Simulation summary

HSE06 predicts that monoclinic ordered AgGaTe₁.₅Se₀.₅(001) surface in C2 (terminated by Te over Ga, from the bulk band edges) has a surface ionization energy of 5.6 eV.